Calculated properties

According to DFT-LDA, Cd2Al3GaS8 (C2) (remark: doubtful) has a hole effective mass (harmonic mean over directions) of 0.969 m0.

At the r2SCAN meta-GGA level, rhombohedral ordered AlAs0.75Sb0.25 (R3m) (-2% uniaxial strain along [0001]) shows a hole effective mass (harmonic mean over directions) of 0.281 m0, a strain-induced change in total energy of 3.979 meV atom⁻¹ and a stress along the uniaxial loading direction (positive for tension) of -2.595 GPa.

At the GLLB-SC level, monoclinic SiSSe (P21/c) (-1% uniaxial strain along [001]) (remark: doubtful) shows a hole effective mass (harmonic mean over directions) of 1.642 m0.

According to DFT (PBEsol), Cd6TiO8 (Fm-3m) (at 4 GPa) (remark: doubtful: the gap is so narrow that the bands may be inverted) has a hole effective mass (harmonic mean over directions) of 0.826 m0.

At the HSE06+D3 level, monoclinic AgNCO (P21/m) (at 3 GPa) (remark: doubtful) shows a hole effective mass (harmonic mean over directions) of 1.424 m0.

According to DFT (PBEsol), orthorhombic Zn3STe2 (C222) has a hole effective mass (harmonic mean over directions) of 0.331 m0, a polycrystalline shear modulus in the Voigt-Reuss-Hill approximation of 31.32 GPa, a VRH Young's modulus of 80.76 GPa, a Poisson's ratio ν_H in the Hill approximation of 0.289 and a polycrystalline P-wave velocity of 4.209 km/s.

At the r2SCAN+rVV10 level, hexagonal MgGeTe2 (P63mc) shows a hole effective mass (harmonic mean over directions) of 0.400 m0.

According to BEEF-vdW, KLaZr2O6 (Imm2) (remark: doubtful) has a hole effective mass (harmonic mean over directions) of 4.845 m0.

According to HSE06+D3(BJ), triclinic CH8N4O4Se (P-1) (on the lattice of CH8N4O4S) (remark: doubtful) has a hole effective mass (harmonic mean over directions) of 4.862 m0.

According to r2SCAN meta-GGA, monoclinic GaSbAl4N2P4 (Cm) has a hole effective mass (harmonic mean over directions) of 0.821 m0.

According to TASK, monoclinic Ga4Al6P2Sb3As5 (C2) has a hole effective mass (harmonic mean over directions) of 0.252 m0.

At the DFT (PBEsol) level, cubic GeHfO3 (Pm-3m) (at 3 GPa) (remark: doubtful) shows a hole effective mass (harmonic mean over directions) of 1.631 m0.

At the r2SCAN meta-GGA level, tetragonal Sr2Al2O5 (P4/mmm) (remark: doubtful) shows a hole effective mass (harmonic mean over directions) of 0.984 m0.

According to r2SCAN meta-GGA, tetragonal RbAgCdTe2 (I-4m2) has a hole effective mass (harmonic mean over directions) of 0.950 m0.

At the mTASK level, trigonal LaLiCdAs2 (P3m1) shows a hole effective mass (harmonic mean over directions) of 0.281 m0.

According to r2SCAN+rVV10, PdPbBr6 (R-3m) has a hole effective mass (harmonic mean over directions) of 0.404 m0.